Q: What does r2SCAN give for the (11-1) surface of Tm2Ru2Sn [C2/c] (remark: on (11−1), next to Ru and Tm)?
A: The activation barrier E_a for N2(ads) dissociation calculated with the r2SCAN functional is 0.99 eV, the E_TS for N2 dissociation in r2SCAN is -0.79 eV and the energy of dissociatively adsorbed N2 with adjacent fragments, using the r²SCAN functional is -2.09 eV.

Task: estimate the r2SCAN+rVV10 result for P-4m2 CdZnTe2(112) [zincblende (110)] on Pnma BaCu2S2(001).
Answer: ideal work of separation (W_sep) 0.717 J/m2, shortest nearest-neighbour distance across the interface 2.33 Å and interfacial dipole energy -0.265 eV

Q: What does HISS give for InTeS [Cmcm] (remark: without LO-TO splitting)?
A: The highest phonon wavenumber at q = 0 (without LO–TO splitting) is 259 cm⁻¹.

Q: What does SevenNet-0 (machine-learned potential) give for GdOH [P4/nmm] (remark: without LO-TO splitting)?
A: The highest phonon wavenumber at q = 0 (without LO–TO splitting) is 1079 cm⁻¹.